GGA-PBEsol predicts that NbMoCN (P21/m, No. 11) has a volume of the unit cell (8 atoms) of 84.49 Å³.
r²SCAN predicts that VWSiGe3 (Cm, No. 8) has a volume of the unit cell of 171.7 Å³, a number of formula units Z of 2 and a volume per atom of 14.30 Å³.
r²SCAN gives RhFeLa2O6 (P21/c, No. 14) a volume of the unit cell of 245.8 Å³ and a number of formula units Z of 2.
r²SCAN predicts that Pd2AuSn4 (R-3m) has a volume of the unit cell (hexagonal axes, Z = 3) of 461.8 Å³ and a volume per atom of 21.99 Å³.
r²SCAN gives Rh6SiAsP (Imm2) a volume of the unit cell (Z = 2) of 261.9 Å³.
MACE-MPA-0 (machine-learned potential) predicts that ZrBa2GeO6 (I4/mmm, No. 139) has a volume of the unit cell (Z = 2) of 274.7 Å³ and a volume per atom of 13.73 Å³.
optB88-vdW predicts that SnSbF (P-6m2) has a volume of the unit cell of 66.23 Å³ and a number of formula units Z of 1.
PET-MAD-S 1.6 (machine-learned potential) predicts that In2CuAgTe2S2 (Fmm2, No. 42) has a volume of the unit cell (32 atoms) of 868.6 Å³.
GGA-PBE predicts that NbTi6N7 (R-3m, No. 166) has a volume of the unit cell (hexagonal axes, Z = 3) of 409.7 Å³.
r²SCAN predicts that Li2HgCdF6 (Cm) has a volume of the unit cell (20 atoms) of 221.6 Å³ and a volume per atom of 11.08 Å³.
r²SCAN gives NbSi2C3 (Imm2, No. 44) a volume of the unit cell of 138.7 Å³, a number of atoms in the cell of 12 and a volume per atom of 11.55 Å³.
HSE gives ordered Mg0.25Cd0.75Se (R3m, No. 160) a volume of the unit cell (hexagonal axes, 24 atoms) of 679.6 Å³.
MACE-MPA-0 (machine-learned potential) gives Pd5Co3 (P2/m, No. 10) (remark: not the ground state) a volume of the unit cell (8 atoms) of 111.9 Å³.
r²SCAN gives ordered Ga0.25In0.75P0.75Sb0.25 (Cm, No. 8) a volume of the unit cell of 423.6 Å³ and a number of atoms in the cell of 16.
SevenNet-0 (machine-learned potential) gives delta-tungsten mononitride a volume of the unit cell of 20.80 Å³, a number of formula units Z of 1 and a volume per atom of 10.40 Å³.
PET-OMat-S (machine-learned potential) gives NbTa3O8 (P2/m, No. 10) a volume of the unit cell of 144.9 Å³, a number of formula units Z of 1 and a volume per atom of 12.07 Å³.